Calculated properties

1. AgCs4PO4 (space group P2_1/c, monoclinic), carriers: holes: HSE06 (remark: or more) hole mass in HSE06, in the heaviest direction 50 mₑ
2. monoclinic ZrO2(110) contacted by tetragonal MoO2(100): r2SCAN+rVV10 with HSE06 band edges (remark: this method failed a lab check: a barrier's change between two metals on one substrate) electron barrier 2.75 eV, hole barrier 2.45 eV
3. Ti4GeSi7 (space group I2_12_12_1, orthorhombic): r2SCAN mean linear thermal expansion (1000 K) 11.3 ppm/K, mean linear thermal expansion (1300 K) 11.4 ppm/K
4. In3AlAs4 (space group P-43m): r2SCAN + spin-orbit coupling (remark: The undoped crystal's own electrons and holes change the coefficient by 10 μV/K or more up to 10¹⁸ per cm³ at 900 K, and the second set's often at heavier doping and lower temperature too. Those values hang on the gap, and on giving electrons and holes the same relaxation time. r2SCAN usually makes a gap too narrow. HSE06 gives these bands a gap of 0.93 eV) undoped Seebeck coefficient (600 K) -425 μV/K, undoped Seebeck coefficient (900 K) -267 μV/K
5. GaCoFeHf (space group F-43m, cubic): r2SCAN nearest neighbours (Fe–Ga) 2.62 Å, nearest neighbours (Hf–Fe) 2.62 Å
6. K3IF8 (space group I4/mmm): HSE06 calculated band gap 5.5 eV
7. ZnMgGe (space group F-43m, cubic): PBEsol lowest optical phonon at the zone centre (negative if imaginary) 171.4 cm⁻¹, electrons' mean free path at 300 K 13.90 nm
8. Sr4BaS5 (space group I4/mmm): PBEsol birefringence (extraordinary less ordinary index) -0.002
9. wurtzite-kesterite copper zinc silicon sulfide, -4.5% (001) biaxial strain: evGW0@PBEsol calculated band gap 2.6 eV; vs measured: unstrained Cu2ZnSiS4 (wurtz-stannite, Pmn21): band gap = 2.97 eV (300 K, indirect)
10. thorium diselenide (ThSe2) (space group P-62m, hexagonal): r2SCAN net magnetic moment 0.0 μB/atom
11. CuSbF7 (space group Imma, orthorhombic): r2SCAN rms displacement at 298 K (Cu, a) 0.084 Å, rms displacement at 298 K (Cu, b) 0.121 Å, rms displacement at 298 K (Cu, c) 0.142 Å, rms displacement at 298 K (Sb, a) 0.123 Å, rms displacement at 298 K (Sb, b) 0.136 Å, rms displacement at 298 K (Sb, c) 0.153 Å
12. WTi2S2Te4 (space group P3m1), on the lattice of WMo2S2Te4: rev-vdW-DF2 calculated band gap 0.0 eV
13. R-3m PtTe(0001) on P63/mmc BN(0001): r2SCAN+rVV10 (remark: this method failed a lab check: work of separation) work of separation 0.334 J/m²
14. AlAg7 (space group Fmmm, orthorhombic): GFN1-xTB (tight binding) volume 19 Å³/atom
15. Mn2SrP2 (space group Fmmm, orthorhombic): PBEsol density 5.249 g/cm³, mean distance to the nearest neighbour 2.421 Å, mean distance from Sr to its 16 nearest neighbours 3.307 Å
16. tristrontium tungstate (Sr3WO6) (space group R-3, rhombohedral): r2SCAN + spin-orbit coupling valence spin splitting 0.00 meV, valence spin splitting coefficient α 0.00 eV Å, conduction spin splitting 0.00 meV, conduction spin splitting coefficient α 0.00 eV Å